DFT results

r2SCAN+U run on Rb3NpO4 [P2/c] finished: energy above hull = 0.0 meV/atom, density = 5.77 g/cm³
r2SCAN with HSE06 band edges run on ordered ZnTe0.5S0.5 [Cm], Zn-site Al, site 2a at 0 0 0, in the growth that favours it most finished: formation energy with Fermi level in mid gap = 0.30 eV
MS0 run on Mo3Ru [Immm] finished: volume = 15 Å³/atom
r²SCAN run on AgAl12 [R-3] finished: density = 3.43 g/cm³, energy above competing phases = 28 meV/atom, cohesive energy = 3.52 eV/atom, states at Fermi level = 0.36 per eV per atom
r²SCAN run on SiC (silicon carbide) [P3m1] finished: electronic permittivity = 6.58, ionic permittivity = 3.33, refractive index = 2.57, birefringence = 0.036, reflectance below the gap = 0.193, electronic polarisability = 3.21 Å³ per formula unit [measured: SiC (6H, P63mc): refractive index 2.58; SiC (hexagonal (synthetic moissanite), P63mc): size of the birefringence 0.043 (single crystal, at 589 nm); SiC (phase not stated): electronic permittivity 6.7 (table mostly at 300 K)]
r2SCAN+U run on Fe2(O2)F5 [Imma] finished: other spins edge below the valence band top = 1.11 eV, other spins edge above the conduction band bottom = 0.18 eV
r²SCAN run on Mg2Co3P [P63/mmc] finished: colour CIELAB (L*) = 77, colour CIELAB (a*) = 1, colour CIELAB (b*) = -1, colour CIELAB (C*) = 1
HSE06 run on CuCoP2O7 [P1] finished: computed least direct gap = 3.12 eV
GGA-PBEsol run on Na4ZnAs2 [R-3m] finished: computed smallest direct gap = 0.685 eV
r²SCAN run on ZrNbMn2B8 [P2/m] finished: magnetic moment = 0.0 μB/atom
r2SCAN+rVV10 run on C12H22N6O10 [P-1] finished: bulk modulus = 14 GPa
r2SCAN with HSE06 band edges run on ZnGa3ON3 [P1], Zn-site Li, site 1a at 0.16 0.82 0.25 (remark: further charges may be stable) finished: zero phonon line (electron capture at charge 0) = 1.87 eV, relaxation energy (electron capture at charge 0) = 0.65 eV, mean phonon energy (electron capture at charge 0) = 56 meV, lower bound on the Huang Rhys factor (electron capture at charge 0) = 11.5, classical barrier to nonradiative capture (electron capture at charge 0) = 0.57 eV, emission peak if radiative (electron capture at charge 0) = 1.22 eV